crystal, symmetry, case, theory, result
rhombohedral Rh3La2Ge, #166, "-4.5% biaxial strain parallel to (0001), zero out-of-plane strain", vdW-DF3-opt2, calculated band gap 0.00 eV
rhombohedral K2ZrN6H12, #167, -, r²SCAN, "rms displacement at 298 K (H, c) 0.214 Å; rms displacement at 298 K (H, perpendicular to c) 0.203 Å"
tetragonal ordered Mg0.5Cd0.5Te, #122, -, "HSE06 with spin-orbit coupling where it matters, at 300 K", density-of-states mass of the holes in HSE06 1.04 mₑ
cubic AuNi4Er, #216, -, r²SCAN, energy of formation -0.39 eV/atom
Mg5TiIr6, Immm, -, r²SCAN, calculated band gap 0.00 eV
monoclinic RhLa4Se2S, #10, -, r2SCAN+rVV10, interband ε2 (3 eV) 7.5; interband ε2 (5 eV) 8.1
monoclinic ordered Hf0.5Zr2.5C2, #12, -, r²SCAN, shear modulus 105 GPa; Young's modulus 259 GPa; Poisson ratio 0.24; density 7.30 g/cm³; hydrostatic bulk modulus 164 GPa; universal anisotropy index 0.19
tetragonal Cd2Au2ScY, #123, (110)-plane biaxial strain: -3%, GGA-PBEsol, volume 19.5 Å³/atom